First-principles data

## Ta2HfAl9 [Fmmm, orthorhombic]
r²SCAN-L results
conventional cell volume: 766.4 Å³
number of atoms in the cell: 48

## Y2GaAl [P4/mmm, tetragonal]
hybrid DFT (HSE06) results
conventional cell volume (4 atoms): 92.21 Å³

## LuNiSn [Pnma]
DFT (r2SCAN) results
conventional cell volume: 230.3 Å³
number of atoms in the cell: 12
volume per atom: 19.19 Å³

## Cu5Al3 [P-6m2, hexagonal]
EAM (force field) results
conventional cell volume (Z = 1): 116.3 Å³

## FeTi2O6 [P42/mnm, tetragonal]
r²SCAN+U results
conventional cell volume: 186.8 Å³
number of formula units Z: 2
volume per atom: 10.38 Å³

## CsAuPuSe3 [Cmcm, orthorhombic]
r²SCAN+rVV10 results
conventional cell volume (24 atoms): 709.0 Å³

## Pb2ZnF6 [Immm]
DFT (LDA) results
conventional cell volume (Z = 2): 254.8 Å³

## LiBi3O8 [Cmmm, orthorhombic]
r²SCAN+rVV10 results
conventional cell volume: 309.8 Å³
number of atoms in the cell: 24
volume per atom: 12.91 Å³

## IrSiS [P21/c, monoclinic]
hybrid DFT (HSE06) results
conventional cell volume: 187.9 Å³
number of atoms in the cell: 12
volume per atom: 15.66 Å³

## Mg3ZnO4 [Cmmm, orthorhombic]
PBE+D3(BJ) results
conventional cell volume: 153.1 Å³
number of formula units Z: 2
volume per atom: 9.569 Å³

## Fr2Tl2I3Br [Pm]
DFT (PBEsol) results
conventional cell volume: 377.1 Å³
number of formula units Z: 1
volume per atom: 47.13 Å³

## Co(ClO2)Cl2 [Cmcm, orthorhombic]
r²SCAN+U results
conventional cell volume (Z = 4): 489.8 Å³
volume per atom: 20.41 Å³